Formula, Symmetry, System, Theory, Result
Ca2MgMn2P2O2, I4/mmm, -, r2SCANh, electronic band gap (r2SCANh hybrid meta-GGA) 1.56 eV; difference between the direct and fundamental band gaps (r2SCANh) 0.09 eV
Sc6SiTe3Se2, C2/m, -, r2SCAN, imaginary part of the interband dielectric function at 0.5 eV 17; imaginary part of the interband dielectric function at 0.75 eV 15; imaginary part of the interband dielectric function at 1 eV 6.5; imaginary part of the interband dielectric function at 1.25 eV 11; imaginary part of the interband dielectric function at 1.5 eV 10; imaginary part of the interband dielectric function at 2 eV 7.4
Y2Bi4S9, P-3c1, -, r2SCAN+rVV10, electron effective mass for density of states calculations 3.8 mₑ; effective density of states in the conduction band at 300 K 1.8e+20 per cm³; gap to the next-higher conduction band 0.00 eV; hole effective mass 0.43 mₑ; mdh* 0.41 mₑ; VB effective density of states at 300 K 6.5e+18 per cm³
RhPt2, Immm, (110) face, r2SCAN, specific surface energy 1.80 J/m^2